{"compound": "barium zinc phosphide (BaZnP2)", "space_group": "P2_1/m", "method": "r²SCAN+rVV10", "net magnetization [μB/atom]": 0.00}
{"compound": "intermetallic LuNiZn4", "space_group": "P-6m2", "method": "DFT (r2SCAN)", "formation energy per atom [eV per atom]": -0.35}
{"compound": "lithium chromium oxide (Li2CrO3)", "space_group": "C2/m", "system": "double counting: following, kelvin: 600", "method": "PBEsol+DMFT at 600 K", "percentage of magnetic-ion-derived states at the poorer edge of the DMFT gap E_g, reported as 0 if E_g is zero or set by a wide band [%]": 0.0}
{"compound": "W2MoS6", "space_group": "P3m1", "system": "+1.5% biaxial strain in the (0001) plane", "method": "rVV10", "theoretical energy gap [eV]": 0.49}
{"compound": "potassium mercury oxide (K2HgO2)", "space_group": "I4/mmm", "method": "r²SCAN+rVV10", "low-frequency dielectric constant": 5.8}
{"compound": "cadmium metagermanate perovskite", "method": "DFT (r2SCAN)", "static dielectric constant used in the polaron calculation": 19.4}
{"compound": "(10-10) Al6As5P surface", "space_group": "P31m", "system": "12.0 Å thick film", "method": "SCAN", "theoretical E_g^dir [eV]": 1.979}
{"compound": "cesium lanthanum bromide (Cs2LaBr5)", "space_group": "P2_1/m", "method": "hybrid DFT (HSE06)", "theoretical smallest direct band-gap energy E_g,dir [eV]": 5.44}
{"compound": "Hf2BSe MAX phase", "method": "DFT (PBE)", "ρ [g/cc]": 10.89, "formation energy ΔE_cp relative to the most competing phases [meV atom⁻¹]": -75, "cohesive energy [eV per atom]": 6.47, "DOS at E_F [per eV per atom]": 0.44}
{"compound": "Co6NiRh", "space_group": "P-6m2", "method": "DFT (PBE)", "net magnetization [μB/atom]": 1.43}
{"compound": "PbZnSe2", "space_group": "P3m1", "method": "HSE06@PBE", "theoretical E_g^dir [eV]": 1.875}
{"compound": "Nb3O7F", "space_group": "Cmm2", "method": "an independent-particle absorption spectrum (r²SCAN, shifted to HSE06's gap)", "optical birefringence at 589 nm": 0.137, "589 nm refractive index": 2.18, "theoretical energy of the absorption threshold above the fundamental gap [eV]": 1.04}